Formula	Symmetry	System	Theory	Workfunction [eV]
LaReBeB3 (211) surface	Pbam	-	DFT-r2SCAN	3.47
V3Te4 (001) surface	C2/m	terminated by a half layer of V, with Te beneath	DFT-r2SCAN	4.96
ScAg3 (100) surface	I4/mmm	-	DFT-r2SCAN	3.87
L12 Cu3Zn (110) surface	-	CuZn-terminated, with 2 Cu beneath	DFT-r2SCAN	4.09
Ca3Bi2O	Cmcm	(150) surface	r2SCAN+rVV10	3.80
YGaSn2 (041) surface	Cmcm	-	DFT-r2SCAN	3.38
ZrNbGa	P63/mmc	(11-20) surface	DFT-r2SCAN	4.33
La7Pt3 (0001) surface	P63mc	terminated by a half layer of La, with 3 Pt beneath	DFT-r2SCAN	2.85
Zn5Al3 (110) surface	Cmmm	terminated by 2 Zn, with ZnAl beneath	DFT-r2SCAN	4.20
La2Ir	-	(10-10) thin film, ~11 Å thick, outermost La replaced by Lu	TM	3.14
LaPdIn (0001) surface	P-62m	La3Pd-terminated, with Pd2In3 beneath	DFT-r2SCAN	2.69
Gd2Ru3Al (10-10) surface	P63/mmc	-	DFT-r2SCAN	3.20
WMoNiB2	Imm2	(112) surface, ending in B over Mo	DFT-r2SCAN	4.97
MnNi5 (010) surface	Cmmm	20.9 Å thick	DFT-r2SCAN	4.65
DyZn5 (10-10) surface	P6/mmm	DyZn-terminated, with Zn beneath	DFT-r2SCAN	3.63
LaCoGe2	-	(001) thin film, ~8 Å thick, outermost Co replaced by Fe	DFT-PBEsol	3.87